formula & symmetry & theory & remark & result \\
\hline
Fe2PaHfO8 & I-4m2 & r2SCAN+U & - & unit cell volume 304.1 Å³; number of atoms in the cell 24; volume per atom 12.67 Å³ \\
monoclinic F6KLuRb2 & - & r2SCAN+rVV10 & - & unit cell volume (Z = 2) 378.2 Å³ \\
Rh2Al3 & Fddd & r2SCAN & - & unit cell volume 556.7 Å³; number of atoms in the cell 40 \\
GeNi & No. 12 & optB86b-vdW & - & unit cell volume (Z = 8) 218.1 Å³ \\
KO8ScW2 & No. 164 & r2SCAN+rVV10 & - & unit cell volume 203.8 Å³; number of formula units Z 1 \\
Mg2S3Zn & No. 156 & HSE06 & - & unit cell volume 130.2 Å³; number of formula units Z 1 \\
GaInO8V2 & No. 12 & r2SCAN & - & unit cell volume 299.1 Å³; number of formula units Z 2; volume per atom 12.46 Å³ \\
Ba3O12Re2SrZr2 & No. 224 & r2SCAN & - & unit cell volume 554.4 Å³; number of atoms in the cell 40 \\
Hg4K3Na4 & No. 71 & r2SCAN & - & unit cell volume (Z = 2) 766.3 Å³; volume per atom 34.83 Å³ \\
Co5Ru4 & No. 139 & HSE06 & doubtful & unit cell volume (18 atoms) 227.6 Å³ \\
LaO8V2Y & No. 119 & PBEsol & - & unit cell volume (Z = 2) 336.8 Å³ \\
InSb3SeTe5 & No. 160 & r2SCAN+D3(BJ) & - & unit cell volume (hexagonal axes, 30 atoms) 941.4 Å³ \\
Au4CuIn & No. 12 & PBEsol & - & unit cell volume 201.1 Å³; number of formula units Z 2; volume per atom 16.76 Å³ \\
B2NP & No. 115 & GFN1-xTB (tight binding) & - & unit cell volume (Z = 2) 70.11 Å³; volume per atom 8.764 Å³ \\
As2GaIn2P & No. 8 & r2SCAN & - & unit cell volume 306.5 Å³; number of atoms in the cell 12; volume per atom 25.54 Å³ \\
Sb2TaTi2 & No. 127 & r2SCAN & - & unit cell volume (10 atoms) 193.2 Å³; volume per atom 19.32 Å³ \\
B6LaV2 & No. 71 & r2SCAN & - & unit cell volume (Z = 2) 180.4 Å³ \\
MoTa3W2 & No. 123 & r2SCAN & - & unit cell volume 100.4 Å³; number of formula units Z 1 \\
GaMn4Ni3 & No. 123 & r2SCAN & - & unit cell volume (Z = 1) 103.5 Å³; volume per atom 12.94 Å³ \\
AlAuS4Sn & No. 82 & optB86b-vdW & - & unit cell volume (14 atoms) 324.1 Å³ \\
RbMgAs & P4/nmm & PBEsol & - & unit cell volume 169.0 Å³; number of formula units Z 2 \\
HoMoNa2O8P & No. 73 & r2SCAN & - & unit cell volume 1478 Å³; number of atoms in the cell 104; volume per atom 14.21 Å³ \\
Ca3O9Sc4 & No. 12 & HSE06 & - & unit cell volume (Z = 2) 388.2 Å³; volume per atom 12.13 Å³ \\
AuBr6Pd2 & No. 12 & r2SCAN+rVV10 & - & unit cell volume (18 atoms) 546.5 Å³ \\
Ga2PSb & P-4m2 & r2SCAN+rVV10 & - & unit cell volume (4 atoms) 96.19 Å³ \\
Y2Zr3Ge4 & Pnma & r2SCAN+rVV10 & - & unit cell volume 750.6 Å³; number of formula units Z 4; volume per atom 20.85 Å³ \\
Al3Co2Ru & No. 123 & SevenNet-l3i5 (machine-learned potential) & - & unit cell volume 74.31 Å³; number of formula units Z 1 \\
Cl4W & No. 12 & MACE-MPA-0 (a learned potential that was trained on PBE), at its own relaxed structure and not DFT's & in space group Immm & unit cell volume 575.6 Å³; number of atoms in the cell 20 \\
Cd2Sn2AsP2Sb & C2 & PET-OMat-S (machine-learned potential) & - & unit cell volume (16 atoms) 470.1 Å³ \\
Ca2Ge2O7Sr & No. 139 & r2SCAN & - & unit cell volume 273.8 Å³; number of formula units Z 2; volume per atom 11.41 Å³ \\
Ag2Na & No. 227 & r2SCAN & - & unit cell volume 496.1 Å³; number of atoms in the cell 24 \\
cubic BaCl2 & Fm-3m & LDA & - & unit cell volume (Z = 4) 364.1 Å³ \\